Simulation summary

[r2SCAN+U] Cs2KMo3F12 in R-3m: mean spins with what they induce (Mo) = 3 μB
[r2SCAN] TiMnFeSb in F-43m: mean spins with what they induce (Mn) = 2.56 μB, mean spins with what they induce (Fe) = 1.75 μB